Within DFT (r2SCAN), Cu₂PdNi (#123) is found to have a L* value of 84, a CIELAB red-green coordinate a* of 0.00, a CIELAB b* (+ yellow, − blue) of 5 and a chroma C* of 5.
Within r²SCAN+rVV10, C20H14MnO10 (P-1) is found to have a B/G of 2.22, a v_l of 4.29 km/s, a transverse elastic wave velocity v_t of 2.28 km/s, a Debye sound velocity v_D of 2.54 km/s, a Debye temperature T_D of 360 K and a minimum phonon thermal conductivity of 1.1 W/(m K).
A (114)-oriented surface of Ga₁₂NiPr₂ (#125) (no spin) was studied in DFT (r2SCAN), where its surface energy per unit area equals 0.98 J/m^2.
Within DFT (r2SCAN), Al₂Ag₉Sr₃ (#71) is found to have a calculated band gap of 0.00 eV.
Sr₂Si₅N₈ (#31) was studied in DFT (LDA), where its atomic volume equals 11.8 Å³ per atom.
Within rev-vdW-DF2, Ag8BrCl (Amm2) is found to have a sliding barrier ΔE_slide of 5.97 meV/Å² and an interlayer sliding barrier (at the harder gap if there are two) of 5.97 meV/Å².
Within DFT (r2SCAN), diffusion of interstitial Al in wurtzite GaN (q = +1) is found to have a (0 0 1) in-plane migration barrier of 1.52 eV and an upper limit on E_mig for 3D diffusion of 1.82 eV.
N-type conduction in beta-SeO₂ (#26) was studied in HSE06+SOC, where its maximum S²σ/τ at 300 K equals 16 ×10¹⁰ W/(m K² s), its maximum S²σ/τ at 600 K equals 36 ×10¹⁰ W/(m K² s) and its maximum S²σ/τ at 900 K equals 48 ×10¹⁰ W/(m K² s).
N-type conduction in TeO₂ (#43) was studied in HSE06+SOC, where its maximum S²σ/τ at 300 K equals 6.3 ×10¹⁰ W/(m K² s), its maximum S²σ/τ at 600 K equals 21 ×10¹⁰ W/(m K² s) and its maximum S²σ/τ at 900 K equals 39 ×10¹⁰ W/(m K² s).
Within MACE-MPA-0+D3(BJ) (machine-learned potential), HgPbBaO₂Br₂ (#8) is found to have a shear modulus (VRH average) of 14.47 GPa, a modulus of elasticity (Hill average) of 38.12 GPa, a Poisson's ratio from the Hill-averaged bulk and shear moduli of 0.317, a longitudinal sound velocity v_l (polycrystalline) of 2.792 km/s, a polycrystalline shear wave velocity of 1.445 km/s and a θ_D from the mean sound velocity of 164.2 K.
Li on Mg's site in CaMg3(CO3)4 (R32) (in the growth that favours it most) was studied in r²SCAN with HSE06 band edges, where its charge-state 0 formation energy (E_F at the VB maximum) equals 0.97 eV and its charge-state -1 formation energy (E_F at the VB maximum) equals 2.98 eV.
CaMn2Sn2 (I4/mmm) was studied in r²SCAN-L (remark: not the ground state; doubtful: it includes the strain energy of another functional's geometry), where its formation energy equals -0.18 eV/atom.
Within DFT (r2SCAN), SrClBr (#166) (-0.5% biaxial strain in the (11-20) plane) is found to have an E_strain of 0.223 meV/atom and an average in-plane stress (σ_xx + σ_yy)/2 (tensile > 0) of -0.231 GPa.
Within DFT (r2SCAN), In₂MgCa₃ (#65) is found to have a bulk resistivity times mean free path along the axis where the product is largest of 14.2 ×10⁻¹⁶ Ω m².
Within r²SCAN+SOC, p-type carriers in SiOF₂ (#52) (remark: The holes are so heavy that they may hop rather than move in bands, which the calculation assumes) is found to have a thermoelectric power at 300 K and a carrier density of 1e+18 cm⁻³ of 777 μV/K, a thermoelectric power at 300 K and a carrier density of 1e+19 cm⁻³ of 578 μV/K, a thermoelectric power at 300 K and a carrier density of 1e+20 cm⁻³ of 381 μV/K and a thermoelectric power at 300 K and a carrier density of 1e+21 cm⁻³ of 190 μV/K.
Within r²SCAN+rVV10, amorphous SiBON (24.4 at.% Si, 16.2 at.% B, 32.1 at.% O and 27.3 at.% N) (remark: a learned potential made the glass) is found to have a harmonic specific heat at 100 K of 0.231 J g⁻¹ K⁻¹, a harmonic specific heat at 150 K of 0.387 J g⁻¹ K⁻¹, a harmonic specific heat at 200 K of 0.528 J g⁻¹ K⁻¹, a harmonic specific heat at 250 K of 0.653 J g⁻¹ K⁻¹, a harmonic specific heat at 300 K of 0.761 J g⁻¹ K⁻¹ and a harmonic specific heat at 400 K of 0.932 J g⁻¹ K⁻¹.